Task: estimate the r2SCAN + SOC result for CeCo12B6 (R-3m).
Answer: orbital moment of Ce for c-axis magnetisation -0.253 μB and m_L(Ce) with spins along the a direction -0.279 μB

Task: estimate the r²SCAN result for a (10-1)-oriented Hf2ZrC2 surface (C2/m) (remark: on (10−1), with the saddle 0.39 eV below the gas).
Answer: ΔE‡_diss from NH3(g) (r²SCAN) 0.00 eV

Q: What does r²SCAN give for Zn2Ga5Al2 (P-1)?
A: The Zn-3d N(E_F) per eV per Zn atom is 0.012, the Ga-4s N(E_F) per eV per Ga atom is 0.11, the Ga-4p N(E_F) per eV per Ga atom is 0.28 and the Al-3p N(E_F) per eV per Al atom is 0.22.

Q: What does PET-OMat-S (machine-learned potential) give for Mn2FePb (F-43m) (remark: not the ground state)?
A: The lowest ω_opt(Γ) (< 0 if imaginary) is 125.7 cm-1.